DFT results

## Ca3Pd6Sn2Pb (space group C2/m)
BEEF-vdW results
electronic density of states near the Fermi level (within about 0.4 eV): 0.475 states/eV per atom

## Ge₂C (space group I-4m2)
SCAN results
electronic density of states near the Fermi level (within about 0.4 eV): 0.053 states/eV per atom

## Ca2MnN2 (space group C2/m)
GGA-PBEsol results
remark: not the ground state
electronic density of states near the Fermi level (within about 0.4 eV): 0.503 states/eV per atom
spin polarization P close to the Fermi level: 33.86 %
ω_max(Γ) of the simulation cell: 711.8 cm⁻¹
maximum spin magnetic moment on a single atom: 0.755 μ_B

## La2SbSe (space group C2/m)
MS-PBEl results
electronic density of states near the Fermi level (within about 0.4 eV): 0.440 states/eV per atom